Computed values

r2SCAN+rVV10 gives trigonal KBe₂F₅ (space group P321, no. 150) a unit cell volume (8 atoms) of 99.28 Å³ and a volume per atom of 12.41 Å³.

MACE-MPA-0 (machine-learned potential) predicts that cubic RbMgF₃ has a unit-cell volume (5 atoms) of 70.03 Å³ and a volume per atom of 14.01 Å³.

r2SCAN+rVV10 predicts that triclinic C₁₅H₁₃NO₃ (space group P-1, no. 2) has a conventional cell volume (Z = 2) of 567.7 Å³.

PET-OMat-S (machine-learned potential) predicts that monoclinic Cr₆CSe₂ (space group C2/m, no. 12) has a conventional cell volume of 225.8 Å³ and a number of atoms in the cell of 18.

r2SCAN+rVV10 gives CdZn2Te3 (space group Cc) a volume of the conventional unit cell of 722.6 Å³ and a number of formula units Z of 4.

PBE+D3(BJ) predicts that monoclinic Mg₃CuCl₈ (space group P2/m, no. 10) has a unit cell volume of 257.7 Å³ and a number of atoms in the cell of 12.

DFT (r2SCAN) gives orthorhombic HfZrZn₄ (space group Immm, no. 71) a conventional cell volume of 200.8 Å³ and a number of formula units Z of 2.

r2SCAN+rVV10 gives NaAuI2 (space group R-3m) a unit-cell volume (hexagonal axes, 12 atoms) of 470.3 Å³.

r2SCAN+rVV10 gives cubic Pt (space group Fm-3m, no. 225) a volume of the unit cell (4 atoms) of 60.48 Å³ and a volume per atom of 15.12 Å³.

DFT (r2SCAN) gives orthorhombic CsRbPb₂F₆ (space group Amm2, no. 38) a unit cell volume of 437.2 Å³ and a number of formula units Z of 2.

SevenNet-0 (machine-learned potential) gives rhombohedral PtNi₃Si₄ (space group R3, no. 146) a unit cell volume (hexagonal axes, Z = 3) of 294.7 Å³.

OFR2 gives Sr3Au2Mg2P4 (space group P-3m1) a unit cell volume (Z = 1) of 250.1 Å³.

DFT (r2SCAN) predicts that cubic MgNbRuNi (space group F-43m, no. 216) has a volume of the conventional unit cell (Z = 4) of 233.4 Å³ and a volume per atom of 14.59 Å³.

SCAN+rVV10 gives orthorhombic In₂GaAl₂Sb₅ (space group Imm2, no. 44) a cell volume of 619.7 Å³ and a number of formula units Z of 2.

r2SCAN+rVV10 gives trigonal CaAgI (space group P-3m1, no. 164) a unit-cell volume of 194.4 Å³ and a number of formula units Z of 2.

DFT (LDA) gives InAl2N3 (space group Cm) a unit cell volume of 281.2 Å³, a number of atoms in the cell of 24 and a volume per atom of 11.72 Å³.